Simulation summary

[r2SCAN+rVV10] ScZnCsTe3 (Cmcm): magnitude of the Zn quadrupole coupling constant = 6.01 MHz, position of the highest-frequency peak in the zinc NQR spectrum = 1.66 MHz, Vzz(Sc) = 1.85 ×10²¹ V/m², EFG asymmetry (Sc) = 0.26, magnitude of the Sc quadrupole coupling constant = 9.85 MHz, position of the highest-frequency peak in the scandium NQR spectrum = 2.10 MHz
[DFT-r2SCAN] InBiNa2S4 (P2/m): magnitude of the In quadrupole coupling constant = 26.6 MHz, position of the highest-frequency peak in the indium NQR spectrum = 4.42 MHz
[r2SCAN+rVV10] K3MoOS4H (Pmn2_1): magnitude of the O quadrupole coupling constant = 0.363 MHz, position of the highest-frequency peak in the oxygen NQR spectrum = 0.101 MHz, Vzz(H) = 2.20 ×10²¹ V/m², EFG asymmetry (H) = 0.00, magnitude of the H quadrupole coupling constant = 0.152 MHz, position of the highest-frequency peak in the hydrogen NQR spectrum = 0.114 MHz
[r2SCAN+U] MgNi2O4 (Cmcm): magnitude of the Ni quadrupole coupling constant = 5.91 MHz, position of the highest-frequency peak in the nickel NQR spectrum = 2.97 MHz
[r2SCAN+U] NaNiSO4F (C2/c): magnitude of the Ni quadrupole coupling constant = 25.0 MHz, position of the highest-frequency peak in the nickel NQR spectrum = 12.6 MHz, Vzz(S) = 0.52 ×10²¹ V/m², EFG asymmetry (S) = 0.64, magnitude of the S quadrupole coupling constant = 0.873 MHz, position of the highest-frequency peak in the sulfur NQR spectrum = 0.465 MHz
[DFT-r2SCAN] Al4Au4Ba3 (I-43m): magnitude of the Al quadrupole coupling constant = 2.01 MHz, position of the highest-frequency peak in the aluminum NQR spectrum = 0.602 MHz
[r2SCAN+rVV10] Sr2ZnSbP (P21/m): magnitude of the Sb quadrupole coupling constant = 94.3 MHz, position of the highest-frequency peak in the antimony NQR spectrum = 26.2 MHz, Vzz(P) = -3.64 ×10²¹ V/m², EFG asymmetry (P) = 0.94
[DFT-r2SCAN] CaMnAl9 (P63/mmc): magnitude of the Mn quadrupole coupling constant = 21.8 MHz, position of the highest-frequency peak in the manganese NQR spectrum = 6.55 MHz
[r2SCAN+rVV10] C5H5BrCuN3O2 (P2_1/c): magnitude of the Br quadrupole coupling constant = 125 MHz, position of the highest-frequency peak in the bromine NQR spectrum = 68.1 MHz
[DFT-r2SCAN] Ir4Th2LiSi3 (P-4m2): magnitude of the Th quadrupole coupling constant = 1686 MHz, position of the highest-frequency peak in the thorium NQR spectrum = 506 MHz
[DFT-r2SCAN] ZnCu2GeSe2S2 (Fmm2): magnitude of the Zn quadrupole coupling constant = 5.43 MHz, position of the highest-frequency peak in the zinc NQR spectrum = 1.57 MHz, Vzz(Ge) = -1.11 ×10²¹ V/m², EFG asymmetry (Ge) = 0.07, magnitude of the Ge quadrupole coupling constant = 5.24 MHz, position of the highest-frequency peak in the germanium NQR spectrum = 0.874 MHz
[DFT-r2SCAN] Sc3Pd2Ag3 (P-62m): magnitude of the Pd quadrupole coupling constant = 157 MHz, position of the highest-frequency peak in the palladium NQR spectrum = 47.0 MHz, Vzz(Ag) = 9.78 ×10²¹ V/m², EFG asymmetry (Ag) = 0.10